Compound  Symmetry  Functional  CIE 1976 lightness  CIE 1976 a* coordinate  CIELAB b*  Metric chroma C*ab
AuGa4IrY2  No. 38  r²SCAN  77  -1  4  4